## Hf2PbSiO8 (space group Cmm2)
PBEsol results
lowest Γ-point phonon frequency excluding acoustic modes (imaginary reported as negative): 55.57 1/cm

## La2Ir (space group P-3m1)
r²SCAN+rVV10 results
number of electrons in occupied 5d states per La atom: 2.0
normalized first moment of the occupied La 5d projected density of states about EF: -2.19 eV
number of electrons in occupied 4f states per La atom: 0.2
normalized first moment of the occupied La 4f projected density of states about EF: -2.44 eV
number of electrons in occupied 5d states per Ir atom: 8.0
normalized first moment of the occupied Ir 5d projected density of states about EF: -2.86 eV